We ran HSE06 on O on N's site next to O on N's site in Si2N2O [Cmc21] (remark: shallow levels aren't counted) and found that its highest stable q is 2 e and its lowest stable charge state q_min is -2 e.
We ran HSE06 on the lithium–boron complex (LiAl–BAl) in 2H-aluminum nitride (remark: the host may rearrange around B_Al–Li_Al(+2); shallow levels aren't counted) and found that its highest stable q is 2 e.
We ran HSE06 on the gallium–gallium complex (GaSi–GaSi) in zinc blende Si0.5Ge0.5 [F-43m] (chemically ordered alloy) (remark: shallow levels aren't counted) and found that its highest stable q is 0 e and its lowest stable charge state q_min is -2 e.
When C on O's site next to interstitial F in bixbyite In2O3 [Ia-3] is calculated with HSE06 (remark: C_O–F_i(+3) can rearrange into a lower defect; C_O–F_i(+3) may not be converged; shallow levels aren't counted), the highest stable q is 3 e.
When the vacancy–vacancy complex (VS–VMo) in 2H-molybdenum disulfide is calculated with HSE06 (remark: shallow levels aren't counted), the highest stable q is 0 e.
We ran HSE06 on the niobium–magnesium complex (NbZr–MgZr) in baddeleyite (zirconia) (remark: the host may rearrange around Mg_Zr–Nb_Zr(+2); shallow levels aren't counted) and found that its highest stable q is 2 e.
When the vacancy–nitrogen complex (VSn–NO) in α-tin monoxide [P4/nmm] is calculated with HSE06 (remark: shallow levels aren't counted), the highest stable q is -1 e and the lowest stable charge state q_min is -3 e.
When the sodium–chlorine complex (NaCu–ClO) in cuprite (cuprous oxide) is calculated with HSE06 (remark: shallow levels aren't counted), the highest stable q is 1 e.
When an oxygen-on-arsenic substitution (OAs) in ZB gallium arsenide is calculated with HSE06 (remark: shallow levels aren't counted), the highest stable q is 1 e.
When the chlorine–calcium complex (ClO–CaAl) in alpha-alumina is calculated with HSE06 (remark: shallow levels aren't counted), the highest stable q is 2 e and the lowest stable charge state q_min is 0 e.
When the vacancy–zinc complex (VGa–ZnGa) in hexagonal gallium nitride is calculated with HSE06 (remark: Zn_Ga–v_Ga(+1) can rearrange into a lower defect; the host may rearrange around Zn_Ga–v_Ga(+1); Zn_Ga–v_Ga can rearrange into a lower defect; shallow levels aren't counted), the highest stable q is 1 e.
When the magnesium–magnesium complex (MgHf–MgHf) in monoclinic hafnium oxide is calculated with HSE06 (remark: the host may rearrange around Mg_Hf–Mg_Hf(+1); a lower state of Mg_Hf–Mg_Hf(+1) may be missing; shallow levels aren't counted), the highest stable q is 1 e.